| crystal | space group | system | theory | result |
|---|---|---|---|---|
| Al8SiO14 | Pmc21 | - | r2SCAN | shear modulus G 73.6 GPa; tensile modulus 184 GPa; transverse contraction ratio 0.25; volumetric mass density 2.99 g/cm3; incompressibility K 116 GPa; universal anisotropy factor A_U 0.66 |
| orthorhombic SrPtO₃ | Pnma | elements: metals | r2SCAN | minimum swap energy ΔE_swap over pairs of unlike atoms 3.30 eV |
| orthorhombic MoNi₃As₃ | Pbam | - | r2SCAN | volume 14 Å3/atom |
| tetragonal CuAlGeS₄ | I-4 | - | r2SCAN | electron effective mass 0.91 m_e |